Q: What does DFT-r2SCAN give for La₂MgGa₆ (P3̄m1)?
A: The conventional cell volume (9 atoms) is 190.6 Å³ and the volume per atom is 21.18 Å³.

Task: estimate the r2SCAN+rVV10 result for RbAu₄In₄ (I4/m).
Answer: conventional cell volume (18 atoms) 464.9 Å³ and volume per atom 25.83 Å³

Q: What does DFT-PBE give for KYbCl3 (Pnma)?
A: The conventional cell volume is 595.2 Å³, the number of formula units Z is 4 and the volume per atom is 29.76 Å³.

Q: What does DFT-r2SCAN give for Ca₂MgIn₃Zn₆ (I4mm)?
A: The conventional cell volume is 500.0 Å³ and the number of atoms in the cell is 24.

Q: What does PET-OMat-S (machine-learned potential) give for PdPt₃ (Fm3̄m)?
A: The conventional cell volume (Z = 4) is 250.3 Å³.

Task: estimate the DFT-HSE06 result for BePb₄SSe₄ (R3m).
Answer: conventional cell volume (hexagonal axes) 977.8 Å³ and number of formula units Z 3

Task: estimate the DFT-r2SCAN result for BiCl2F (P4/mmm).
Answer: conventional cell volume (4 atoms) 131.5 Å³

Q: What does DFT-r2SCAN give for SrCaSnSi₂ (Pnma)?
A: The conventional cell volume is 503.8 Å³, the number of formula units Z is 4 and the volume per atom is 25.19 Å³.

Q: What does DFT-PBEsol give for BaCdTiSe₄ (P2₁/m)?
A: The conventional cell volume (Z = 2) is 385.5 Å³ and the volume per atom is 27.53 Å³.

Task: estimate the DFT-PBEsol result for TiSi2 (Fm-3m).
Answer: conventional cell volume (Z = 4) 202.7 Å³

Task: estimate the optPBE-vdW result for Rh₅Ni (P3̄m1).
Answer: conventional cell volume 82.48 Å³, number of formula units Z 1 and volume per atom 13.75 Å³

Task: estimate the DFT-r2SCAN result for BeSi₃As₂ (I4̄m2).
Answer: conventional cell volume 232.6 Å³ and number of formula units Z 2

Q: What does SCAN give for SrAgZnSi₂ (I4̄m2)?
A: The conventional cell volume (Z = 2) is 192.6 Å³.

Q: What does DFT-HSE06 give for silver zinc tin sulfide (I4̄2m)?
A: The conventional cell volume (Z = 2) is 371.5 Å³ and the volume per atom is 23.22 Å³.

Q: What does DFT-r2SCAN give for Re₅Al₈ (I4/m)?
A: The conventional cell volume (Z = 2) is 373.1 Å³.

Task: estimate the DFT-PBEsol result for B₄P₂BiSb (P4̄m2).
Answer: conventional cell volume 119.0 Å³, number of atoms in the cell 8 and volume per atom 14.88 Å³

Q: What does r2SCAN+rVV10 give for NiAlSb (P2₁/m)?
A: The conventional cell volume (78 atoms) is 1425 Å³.

Task: estimate the DFT-PBEsol result for BaLaS₂F (P4/nmm).
Answer: conventional cell volume (Z = 2) 250.9 Å³ and volume per atom 25.09 Å³

Task: estimate the DFT-HSE06 result for AlGa (R3̄m).
Answer: conventional cell volume (hexagonal axes) 102.6 Å³ and number of formula units Z 3

Task: estimate the DFT-r2SCAN result for coesite (silica).
Answer: conventional cell volume (48 atoms) 549.6 Å³

Task: estimate the r2SCAN+D3 result for LiI (Fm-3m).
Answer: conventional cell volume 210.6 Å³ and number of atoms in the cell 8

Task: estimate the PET-OMat-S+D3(BJ) (machine-learned potential) result for Na₂SnMoO₆ (R3̄).
Answer: conventional cell volume (hexagonal axes) 353.7 Å³, number of atoms in the cell 30 and volume per atom 11.79 Å³

Q: What does rev-vdW-DF2 give for Sb₂O₂ClF (P1̄)?
A: The conventional cell volume (12 atoms) is 231.1 Å³.

Task: estimate the RPBE result for Ca2ZnSi2O7 (P-421m).
Answer: conventional cell volume 327.6 Å³, number of atoms in the cell 24 and volume per atom 13.65 Å³

Q: What does HSE06+D3 give for Ba₄Te₃SeS₄ (Cm)?
A: The conventional cell volume is 785.9 Å³ and the number of formula units Z is 2.

Task: estimate the DFT-r2SCAN result for Lu2Co17 (P63/mmc).
Answer: conventional cell volume 467.4 Å³, number of atoms in the cell 38 and volume per atom 12.30 Å³

Q: What does DFT-r2SCAN give for CdAlRhO4 (P4122)?
A: The conventional cell volume (28 atoms) is 313.9 Å³.

Task: estimate the DFT-HSE06 result for U₂Nb (P6/mmm).
Answer: conventional cell volume 56.17 Å³ and number of atoms in the cell 3

Task: estimate the DFT-PBEsol result for Ca₃Zn₄Sb₄ (Immm).
Answer: conventional cell volume 521.3 Å³ and number of atoms in the cell 22

Q: What does DFT-r2SCAN give for Sr₁₂Al₁₄O₃₂Te (I4̄)?
A: The conventional cell volume is 1893 Å³ and the number of atoms in the cell is 118.

Q: What does DFT (LDA) give for Hg₂SnGeP₄ (I4̄)?
A: The conventional cell volume (16 atoms) is 372.2 Å³ and the volume per atom is 23.26 Å³.

Task: estimate the r2SCAN+SOC result for AuCu₂In₄ (C2/m).
Answer: conventional cell volume 287.0 Å³ and number of atoms in the cell 14